Calculated properties

Compound & Space group & Theory & Remark & Result \\
\hline
La6RhCo & R-3 & DFT (PBEsol) & - & unit cell volume (hexagonal axes, 24 atoms) 766.4 Å³ \\
Yb2AgPtSb2 & P-4m2 & DFT (PBEsol) & - & unit cell volume 143.4 Å³; number of formula units Z 1 \\
TiWNiAl5 & P2 & BEEF-vdW & - & unit cell volume 118.7 Å³; number of atoms in the cell 8 \\
Nb3Au & Pm-3n & DFT (PBEsol) & - & cell volume (8 atoms) 139.4 Å³ \\
monoclinic Li$_4$Sr$_3$Mn$_2$N$_6$ & No. 12 & DFT (r2SCAN) & - & volume of the conventional unit cell 372.9 Å³; number of formula units Z 2; volume per atom 12.43 Å³ \\
trigonal GaGeAs & No. 156 & r2SCAN+rVV10 & - & volume of the unit cell 271.1 Å³; number of atoms in the cell 12 \\
monoclinic hafnium germanate & No. 13 & SevenNet-l3i5+D3(BJ) (machine-learned potential) & - & unit cell volume 146.9 Å³; number of atoms in the cell 12 \\
orthorhombic KMoSbO$_6$ & No. 46 & DFT (r2SCAN) & - & unit cell volume (36 atoms) 558.7 Å³; volume per atom 15.52 Å³ \\
ordered MgSe0.125S0.125Te0.75 & #6 & PET-OMat-S (machine-learned potential) & - & cell volume (16 atoms) 509.0 Å³ \\
Ge2Nb2N5 & P-3m1 & DFT (r2SCAN) & - & cell volume (9 atoms) 104.4 Å³ \\
monoclinic RaGe$_7$N$_{10}$ & No. 7 & DFT (r2SCAN) & - & conventional cell volume 502.2 Å³; number of formula units Z 2 \\
AlB2 & P6/mmm & DFT (PBE) & - & cell volume V (Z = 1) 25.76 Å³ \\
orthorhombic FeSn$_3$O$_3$N & No. 44 & r2SCAN+rVV10 & - & unit cell volume (Z = 4) 485.4 Å³ \\
monoclinic SbSe$_2$ & No. 15 & PET-MAD-S 1.6 (machine-learned potential) & - & cell volume V (Z = 8) 689.9 Å³ \\
rhombohedral Pb$_3$SnZnTe$_5$ & No. 160 & DFT (PBEsol) & - & conventional cell volume (hexagonal axes) 918.4 Å³; number of atoms in the cell 30 \\
FeSn2TaO8 & Immm & MACE-MPA-0 (machine-learned potential) & not the ground state & unit cell volume (48 atoms) 579.7 Å³; volume per atom 12.08 Å³ \\